First-principles data

compound & symmetry & theory & remark & result \\
\hline
Ga3AlSb4 & Pmm2 & PBEsol & - & volume of the unit cell 230.2 Å³; number of formula units Z 1 \\
TaNbW2S4Se4 & P-6m2 & PBE+D3(BJ) & - & volume of the unit cell (12 atoms) 231.1 Å³ \\
WO2 & I41/a & r2SCAN & - & volume of the unit cell 1066 Å³; number of atoms in the cell 96; volume per atom 11.10 Å³ \\
Li6Pt2N3 & Amm2 & r2SCAN & - & volume of the unit cell (Z = 2) 272.8 Å³ \\
Au2Sb3 & P63/mmc & PET-OMat-S (machine-learned potential) & - & volume of the unit cell 256.4 Å³; number of formula units Z 2; volume per atom 25.64 Å³ \\
CaYAg2Ge2 & P-3m1 & PET-OMat-S (machine-learned potential) & - & volume of the unit cell (Z = 1) 133.0 Å³ \\
zinc monoselenide & - & r2SCAN & - & volume of the unit cell (8 atoms) 182.1 Å³ \\
B4N3P & R-3m & LDA & - & volume of the unit cell (hexagonal axes) 520.0 Å³; number of formula units Z 6; volume per atom 10.83 Å³ \\
rocksalt magnesium selenide & - & SCAN & - & volume of the unit cell 163.4 Å³; number of atoms in the cell 8; volume per atom 20.43 Å³ \\
Cs2RbKCd4P4 & C2/m & PET-OMat-S (machine-learned potential) & - & volume of the unit cell 766.5 Å³; number of formula units Z 2 \\
PtZn2 & P-3m1 & PBEsol+SOC & - & volume of the unit cell (3 atoms) 42.92 Å³; volume per atom 14.31 Å³ \\
YPd2Zn & P63/mmc & PBEsol & - & volume of the unit cell (Z = 2) 144.3 Å³ \\
InZn & Pmmn & r2SCAN & doubtful: it relaxed to a cell whose proportions differ from the given one's by over 8% & volume of the unit cell 84.32 Å³; number of atoms in the cell 4; volume per atom 21.08 Å³ \\
CeIrAl4Ga2 & P4/mmm & PBEsol & - & volume of the unit cell 144.3 Å³; number of formula units Z 1 \\
Pd2CdCu3 & P4/mmm & BEEF-vdW & - & volume of the unit cell 89.98 Å³; number of formula units Z 1 \\
RbAu2As & Cmcm & PBEsol & - & volume of the unit cell (16 atoms) 485.4 Å³ \\
YZr2AlN & Cmcm & r2SCAN & - & volume of the unit cell (Z = 4) 375.8 Å³; volume per atom 18.79 Å³ \\
PdCu4Sb & F-43m & SCAN & - & volume of the unit cell 326.5 Å³; number of atoms in the cell 24; volume per atom 13.60 Å³ \\
zincblende niobium(III) nitride & F-43m & PET-OMat-S (machine-learned potential) & - & volume of the unit cell (8 atoms) 109.8 Å³ \\
MgNbPt2 & P4/mmm & optB88-vdW & - & volume of the unit cell 64.72 Å³; number of formula units Z 1 \\
Y5Ge & C2/m & HSEsol & - & volume of the unit cell 368.6 Å³; number of formula units Z 2; volume per atom 30.72 Å³ \\
HfGeCSi & P3m1 & PET-OMAD-S (machine-learned potential) & - & volume of the unit cell 70.95 Å³; number of atoms in the cell 4 \\
Ni2CuSn & P4/mmm & PBEsol & - & volume of the unit cell (4 atoms) 51.22 Å³; volume per atom 12.81 Å³ \\
elemental lithium & Cmcm & PET-OMat-S (machine-learned potential) & - & volume of the unit cell 80.44 Å³; number of atoms in the cell 4; volume per atom 20.11 Å³ \\
Cs2MgGeCl6 & Fm-3m & HSE06 & - & volume of the unit cell 1131 Å³; number of formula units Z 4 \\
K4V5O14 & C2 & r2SCAN+rVV10 & - & volume of the unit cell 719.0 Å³; number of formula units Z 2; volume per atom 15.63 Å³ \\
NiCuZn & I4mm & r2SCAN & - & volume of the unit cell (Z = 2) 69.66 Å³ \\
YHfP2 & R-3m & r2SCAN & - & volume of the unit cell (hexagonal axes, Z = 3) 240.6 Å³ \\
Cr3Co3B8 & Pmm2 & r2SCAN & - & volume of the unit cell 106.8 Å³; number of formula units Z 1; volume per atom 7.630 Å³ \\
CsIn2I6 & F222 & PBE & - & volume of the unit cell (Z = 8) 9286 Å³ \\
RbAu3Si & R3m & r2SCAN+SOC & - & volume of the unit cell (hexagonal axes) 348.6 Å³; number of formula units Z 3 \\
MgAg2Cu & I4/mmm & LDA & - & volume of the unit cell (8 atoms) 120.3 Å³ \\